{"compound": "monoclinic ZrO2", "space_group": "P21/c", "system": "Ge on Zr's site next to N on O's site", "method": "HSE06", "remark": "Ge_Zr–N_O(+5) has rearranged away from the named sites", "transition level ε(4+/5+) measured from the VBM [eV]": 0.79, "transition level ε(4+/5+) measured down from the CBM [eV]": 4.42}